As4Si2W in P-6m2 | r2SCAN meta-GGA | volume of the conventional unit cell (7 atoms) 159.0 Å³
AsIn4N3 in Cm | GGA-PBEsol | unit cell volume 291.1 Å³ | number of formula units Z 2 | volume per atom 18.19 Å³
Hf3Se8Zr in Pmm2 | GGA-PBE | volume of the unit cell 287.8 Å³ | number of formula units Z 1
CaGdON in P4/mmm | r2SCAN meta-GGA | cell volume V 58.84 Å³ | number of formula units Z 1
O2Si in C2/c | r2SCAN meta-GGA | volume of the unit cell 347.6 Å³ | number of atoms in the cell 24
PtSeSn in P213 | GGA-PBE | volume of the conventional unit cell 258.0 Å³ | number of formula units Z 4
Pt2GeSi in P21/m | GGA-PBEsol | cell volume (8 atoms) 124.5 Å³
Pt2S4Se2Zr in Cm | SCAN+rVV10 | cell volume V (Z = 2) 386.4 Å³